* Ti$_{5}$V$_{3}$C$_{2}$N$_{2}$ [#8], boron substituting for carbon (next to 3 Ti and 3 V), substituted fraction x = 1/4: DFT-r2SCAN substitutional energy 1.0 eV
* Sc$_{12}$Ni$_{6}$Au [#204]: DFT-r2SCAN Sc local moment 0.08 Bohr magnetons, Ni local moment 0.05 Bohr magnetons
* ZrNb$_{2}$Pt [#131]: vdW-DF calculated electronic band gap 0.0 eV
* Zn$_{2}$W$_{3}$O$_{8}$ [#186]: DFT-HSE06 calculated smallest direct gap 3.08 eV, calculated E$_{g}$^SOC 2.93 eV
* monoclinic NiP$_{2}$, under biaxial strain of -1.5% in the (010) plane: PET-OMat-S (machine-learned potential) min. optical phonon freq. at Γ (imag. as negative) 113.9 1/cm, lattice thermal conductivity at 300 K, averaged over x, y and z 28.48 W/mK, directionally averaged lattice thermal conductivity at 300 K without isotope scattering 29.32 W/mK
* SbRh$_{3}$ [#221]: DFT-PBEsol cell volume per atom 15 Å^3/atom
* Ba2Ag3Sn6 [P-62m]: DFT-r2SCAN total DOS at the Fermi energy calculated with SOC 0.38 per eV per atom
* Tl$_{3}$BS$_{3}$ [#11]: DFT-r2SCAN nearest-neighbour bond length d(B–S) 1.82 Å, nearest-neighbour bond length d(Tl–S) 2.97 Å
* YPd$_{3}$/InAlP$_{2}$(110) stack: DFT-r2SCAN interface energy E$_{int}$ -0.02 J/m2
* (H$_{3}$O)$_{2}$(N$_{2}$O$_{4}$)(NO$_{3}$)$_{2}$ [#2]: DFT-HSE06 calculated electronic band gap 4.4 eV
* Al$_{2}$SbTe$_{4}$ [#126]: r2SCAN+rVV10 max. phonon frequency 372 1/cm, phonon band center 148 1/cm, T$_{D}$ derived from the average phonon frequency 283 K, widest gap in the phonon density of states 111 1/cm, zero-point vibrational energy 27.5 meV atom⁻¹, gravimetric heat capacity at constant volume (298 K) 0.240 J/(g K)
* RhGeRuO$_{6}$ [#102]: DFT-r2SCAN calculated E$_{g}$ (insulating spin channel) 0.46 eV
* Pr$_{5}$GeSi$_{2}$ [#140]: r2SCAN, from the optical spectrum Drude plasma frequency 2.04 eV
* Ag(111) [Fm-3m]/Ba$_{5}$Nb$_{4}$O$_{15}$(0001) [P-3m1] junction: r2SCAN+rVV10 shortest nearest-neighbor distance across the interface 2.85 Å, dipole-induced potential shift at the interface 2.10 eV
* Mg$_{3}$Ag$_{3}$In$_{2}$ [#59]: DFT-r2SCAN intensity reflection coefficient at 450 nm 79 %, intensity reflection coefficient at 550 nm 77 %, intensity reflection coefficient at 633 nm 74 %, intensity reflection coefficient at 650 nm 73 %
* Ba$_{3}$CuTa$_{2}$O$_{9}$ [#12]: r2SCAN+U avg. Bader vol. (Ba) 21.4 Å³, avg. Bader vol. (Cu) 9.2 Å³, avg. Bader vol. (Ta) 9.0 Å³, avg. Bader vol. (O) 12.8 Å³